{"formula": "Rb2HfO3", "sg": "Cmcm, orthorhombic", "xc": "r2SCAN+rVV10", "total magnetic moment [μB/formula unit]": 0.00}
{"formula": "SnMo2O5", "sg": "P21/c, monoclinic", "xc": "r2SCAN+rVV10", "total magnetic moment [μB/formula unit]": 0.00}
{"formula": "CoAu7", "sg": "I4/mmm, tetragonal", "xc": "DFT-HSE06", "total magnetic moment [μB/formula unit]": 0.00}
{"formula": "CeRhAl4Si2", "sg": "P4/mmm", "xc": "DFT-r2SCAN", "total magnetic moment [μB/formula unit]": 0.00}
{"formula": "spiroffite (Mn2Te3O8)", "xc": "DFT-HSE06", "total magnetic moment [μB/formula unit]": 0.00}
{"formula": "Ga2GeSe", "sg": "P-4m2", "xc": "r2SCAN+rVV10", "total magnetic moment [μB/formula unit]": 0.00}
{"formula": "K2SrCu(NO2)6", "sg": "Fmmm", "xc": "DFT-r2SCAN", "total magnetic moment [μB/formula unit]": 0.00}
{"formula": "Rb2TlNpF8", "sg": "I-4m2, tetragonal", "xc": "DFT-r2SCAN", "total magnetic moment [μB/formula unit]": 2.00}